DFT results

Formula & Symmetry & Functional & Result \\
\hline
PbYbF6 & C2/m, monoclinic & DFT-r2SCAN & minimum ytterbium–fluorine bond distance d_min 2.05 Å; minimum lead–fluorine bond distance d_min 2.08 Å \\
Hf3CN2 & P-3m1, trigonal & DFT-r2SCAN & minimum hafnium–nitrogen bond distance d_min 2.26 Å; minimum hafnium–carbon bond distance d_min 2.27 Å \\
Mg2FeTa2O8 & C2/c & r2SCAN+U & minimum tantalum–oxygen bond distance d_min 1.83 Å; minimum magnesium–oxygen bond distance d_min 1.98 Å; minimum iron–oxygen bond distance d_min 2.04 Å \\
La3SnO6 & Cmc21 & DFT-r2SCAN & minimum tin–oxygen bond distance d_min 2.06 Å; minimum lanthanum–oxygen bond distance d_min 2.37 Å \\
MnTiSb2O8 & Cmmm, orthorhombic & r2SCAN+U & minimum titanium–oxygen bond distance d_min 1.93 Å; minimum antimony–oxygen bond distance d_min 1.96 Å; minimum manganese–oxygen bond distance d_min 2.13 Å \\
Tl2Pb3US6 & C2/m, monoclinic & r2SCAN+rVV10 & minimum uranium–sulfur bond distance d_min 2.70 Å; minimum lead–sulfur bond distance d_min 2.81 Å; minimum thallium–sulfur bond distance d_min 3.10 Å \\
AgBr2Cl5 & P1, triclinic & r2SCAN+rVV10 & Cl–Cl nearest-neighbor distance 2.15 Å; minimum bromine–chlorine bond distance d_min 2.23 Å; minimum silver–chlorine bond distance d_min 2.47 Å \\
BaAl3Si & I4mm, tetragonal & DFT-r2SCAN & minimum aluminum–silicon bond distance d_min 2.63 Å; minimum barium–aluminum bond distance d_min 3.49 Å \\
Rb2Eu2SbAs & P4mm, tetragonal & r2SCAN+rVV10 & minimum europium–arsenic bond distance d_min 3.06 Å; minimum europium–antimony bond distance d_min 3.24 Å; minimum rubidium–antimony bond distance d_min 3.55 Å; minimum rubidium–arsenic bond distance d_min 3.59 Å \\
Rb2BaCeS4 & Imma, orthorhombic & r2SCAN+rVV10 & minimum cerium–sulfur bond distance d_min 2.70 Å; minimum barium–sulfur bond distance d_min 3.11 Å; minimum rubidium–sulfur bond distance d_min 3.23 Å \\
Sr2ErPaBi4 & P2/m & r2SCAN+rVV10 & minimum protactinium–bismuth bond distance d_min 3.10 Å; minimum erbium–bismuth bond distance d_min 3.14 Å; minimum strontium–bismuth bond distance d_min 3.36 Å \\
Rb2PbCoO4 & I-4, tetragonal & r2SCAN+U & minimum cobalt–oxygen bond distance d_min 1.95 Å; minimum lead–oxygen bond distance d_min 2.10 Å; minimum rubidium–oxygen bond distance d_min 2.83 Å \\
Mg6PdO8 & Fm-3m & DFT-r2SCAN & minimum palladium–oxygen bond distance d_min 2.00 Å; minimum magnesium–oxygen bond distance d_min 2.11 Å \\
Cu3MgMn4O12 & Im-3, cubic & r2SCAN+U & minimum manganese–oxygen bond distance d_min 1.89 Å; minimum copper–oxygen bond distance d_min 1.94 Å; minimum magnesium–oxygen bond distance d_min 2.50 Å \\
Tl2GeF4 & Fmm2, orthorhombic & DFT-r2SCAN & minimum germanium–fluorine bond distance d_min 1.84 Å; minimum thallium–fluorine bond distance d_min 2.69 Å \\
In3GaO6 & Cmc21, orthorhombic & DFT-r2SCAN & minimum gallium–oxygen bond distance d_min 1.82 Å; minimum indium–oxygen bond distance d_min 2.12 Å \\
Sr2La2MgRuO8 & P-1 & DFT-r2SCAN & minimum ruthenium–oxygen bond distance d_min 1.92 Å; minimum magnesium–oxygen bond distance d_min 1.95 Å; minimum lanthanum–oxygen bond distance d_min 2.31 Å; minimum strontium–oxygen bond distance d_min 2.41 Å \\
Tb3Cu4Ge4 & Immm, orthorhombic & DFT-r2SCAN & minimum copper–germanium bond distance d_min 2.47 Å; minimum terbium–germanium bond distance d_min 2.93 Å \\
FePdF6 & R-3, rhombohedral & r2SCAN+U & minimum iron–fluorine bond distance d_min 1.94 Å; minimum palladium–fluorine bond distance d_min 2.02 Å \\
Rb4CeAc3S8 & R-3m, rhombohedral & r2SCAN+rVV10 & minimum cerium–sulfur bond distance d_min 2.91 Å; minimum actinium–sulfur bond distance d_min 2.99 Å; minimum rubidium–sulfur bond distance d_min 3.37 Å \\
PbTiO3 & P21/m, monoclinic & DFT-r2SCAN & minimum titanium–oxygen bond distance d_min 1.76 Å; minimum lead–oxygen bond distance d_min 2.24 Å \\
Ca2InGaTe5 & Cmc21, orthorhombic & r2SCAN+rVV10 & minimum gallium–tellurium bond distance d_min 2.58 Å; minimum indium–tellurium bond distance d_min 2.81 Å; minimum calcium–tellurium bond distance d_min 3.19 Å \\
LaRhZn & P-62m, hexagonal & DFT-r2SCAN & minimum rhodium–zinc bond distance d_min 2.63 Å; minimum lanthanum–rhodium bond distance d_min 2.98 Å \\
NiSb2F8 & C2/c, monoclinic & r2SCAN+U & minimum antimony–fluorine bond distance d_min 1.89 Å; minimum nickel–fluorine bond distance d_min 1.98 Å \\